Computed values

Li₄ZnAs₂ (R-3m, No. 166) by PET-MAD-S 1.6 (machine-learned potential) => C11 65.86 GPa, C12 8.02 GPa, C13 8.26 GPa, C33 94.69 GPa, C44 -0.27 GPa
Y₂Au₅P₂ (P4/mmm, No. 123) by PET-OMat-S (machine-learned potential) => C11 110.0 GPa, C12 87.42 GPa, C13 93.93 GPa, C33 96.77 GPa, C44 -18.00 GPa
WGaAl2 (I4/mmm) by MACE-MPA-0 (machine-learned potential) (remark: doubtful: the cell is unstable against strain in DFT) => C11 182.4 GPa, C12 183.9 GPa, C13 73.97 GPa, C33 356.5 GPa, C44 106.2 GPa
Zr₂FeZn (P4/mmm, No. 123) by SevenNet-l3i5 (machine-learned potential) (remark: doubtful: it relaxed to a cell whose proportions differ from the given one's by over 8%) => C11 179.1 GPa, C12 110.4 GPa, C13 119.9 GPa, C33 160.4 GPa, C44 -18.77 GPa
lead sulfide (R3m, No. 160) by WC (remark: doubtful: the cell is unstable against strain in DFT) => C11 58.50 GPa, C12 59.83 GPa, C13 3.82 GPa, C33 56.18 GPa, C44 11.62 GPa
nickel germanide (Pm-3m, No. 221) by CHGNet 0.3.0 (machine-learned potential) (remark: doubtful: it relaxed to a cell whose proportions differ from the given one's by over 8%) => C11 154.8 GPa, C12 160.0 GPa, C13 143.9 GPa, C33 212.3 GPa, C44 11.30 GPa
LaTaAs (P4/nmm) by PBEsol => C11 128.2 GPa, C12 143.1 GPa, C13 55.55 GPa, C33 137.3 GPa, C44 42.46 GPa, Drude plasma energy ħω_p averaged over directions 3.670 eV
WTe₂F (R-3m, No. 166) by PET-OMat-S (machine-learned potential) => C11 84.86 GPa, C12 27.19 GPa, C13 63.08 GPa, C33 254.5 GPa, C44 -15.46 GPa
cesium-I by vdW-DF2 (remark: from a calculation that gave no moduli) => C11 2.4 GPa, C12 2.3 GPa, C13 2.3 GPa, C33 2.4 GPa, C44 1.4 GPa, C66 1.4 GPa [measured: C11 = 2.47 GPa (bcc, single crystal, 78 K), C12 = 2.06 GPa (cubic, single crystal, 78 K), C44 = 1.48 GPa (bcc, single crystal, 78 K)]
D03 Fe3Ga (Fm-3m) by revPBE (remark: from a calculation that gave no moduli) => C11 112 GPa, C12 143 GPa, C13 143 GPa, C33 112 GPa, C44 115 GPa, C66 115 GPa
CClN (I4mm) by SevenNet-0+D3(BJ) (machine-learned potential) => C11 2.76 GPa, C12 5.95 GPa, C13 -3.52 GPa, C33 59.03 GPa, C44 -1.66 GPa
Cs₂KMnF₆ (Fm-3m, No. 225) by r2SCANh (remark: in the listed cell's axes, as a mean over any domains of the calculated I4/mmm structure) => C11 73.2 GPa, C12 22.2 GPa, C13 22.2 GPa, C33 73.2 GPa, C44 15.4 GPa, C66 15.4 GPa
NaAlS₂ (R-3m, No. 166) by vdW-DF2 (remark: doubtful: the cell is unstable against strain in DFT) => C11 85.49 GPa, C12 29.91 GPa, C13 10.60 GPa, C33 159.4 GPa, C44 -18.37 GPa
barium oxide (P6₃mc, No. 186) by r2SCAN+rVV10 (remark: doubtful: the cell is unstable against strain in DFT) => C11 71.59 GPa, C12 79.94 GPa, C13 24.54 GPa, C33 68.69 GPa, C44 20.72 GPa
WNb₆ (I4/mmm, No. 139) by PET-OMat-S (machine-learned potential) => C11 248.7 GPa, C12 155.0 GPa, C13 150.4 GPa, C33 242.9 GPa, C44 -2.48 GPa